| Crystal | Symmetry | Theory | Result |
|---|---|---|---|
| CoAg2Cu | Pmm2 | SevenNet-0 (machine-learned potential) | cell volume V 59.87 Å³; number of atoms in the cell 4 |
| yttrium phosphide | No. 225 | AM05 | cell volume V 176.2 Å³; number of formula units Z 4; volume per atom 22.03 Å³ |
| C2HfN2Zr3 | No. 8 | DFT (LDA) | cell volume V 190.9 Å³; number of atoms in the cell 16 |
| Bi6RhSr12 | No. 148 | r2SCAN+rVV10 | cell volume V (hexagonal axes, Z = 3) 2428 Å³ |
| TiNbRuAl5 | P4/mmm | optB88-vdW | cell volume V (8 atoms) 125.2 Å³ |
| zinc silicon nitride | No. 156 | DFT (LDA) | cell volume V (4 atoms) 40.69 Å³; volume per atom 10.17 Å³ |
| Cl2FeI2 | No. 65 | r2SCAN+U+rVV10 | cell volume V 299.9 Å³; number of formula units Z 2 |
| C6H6INO | P21 | rVV10 | cell volume V (Z = 2) 339.6 Å³ |
| AuCuO2 | No. 166 | DFT-HSE06 | cell volume V (hexagonal axes, Z = 3) 169.2 Å³ |
| nickel germanide | No. 198 | MACE-MPA-0 (machine-learned potential) | cell volume V 103.8 Å³; number of formula units Z 4 |
| cesium tetraiodozincate | No. 11 | DFT-r2SCAN | cell volume V (14 atoms) 671.8 Å³ |
| LuRuGa3 | Pm-3m | DFT-r2SCAN | cell volume V 252.1 Å³; number of atoms in the cell 15 |
| AgCa2LiSr | No. 38 | DFT-r2SCAN | cell volume V 341.2 Å³; number of formula units Z 2 |
| LaZn3 | No. 59 | SOGGA | cell volume V 158.5 Å³; number of atoms in the cell 8; volume per atom 19.81 Å³ |
| Ru3Ni | P4/mmm | DFT-PBEsol | cell volume V 50.75 Å³; number of formula units Z 1 |
| F2SSn | No. 156 | r2SCAN+rVV10 | cell volume V (Z = 1) 67.16 Å³ |
| DyOs3B2 | P6/mmm | DFT-r2SCAN | cell volume V 79.68 Å³; number of atoms in the cell 6; volume per atom 13.28 Å³ |
| Al3AsP2 | No. 25 | DFT-r2SCAN | cell volume V (12 atoms) 255.6 Å³; volume per atom 21.30 Å³ |
| Al4P2AsSb | P3m1 | MACE-MPA-0 (machine-learned potential) | cell volume V 187.0 Å³; number of formula units Z 1 |
| HNb2 | No. 12 | PET-OMAD-S (machine-learned potential) | cell volume V (Z = 2) 75.06 Å³ |
| strontium tellurate | No. 88 | DFT-r2SCAN | cell volume V 356.9 Å³; number of formula units Z 4 |
| Ba6O17V2W2 | No. 166 | DFT-r2SCAN | cell volume V (hexagonal axes) 2500 Å³; number of formula units Z 6 |
| PtAl4 | I4/m | MEAM (force field) | cell volume V 151.0 Å³; number of atoms in the cell 10 |
| ZnGeO2 | P212121 | DFT-r2SCAN | cell volume V (Z = 4) 232.0 Å³ |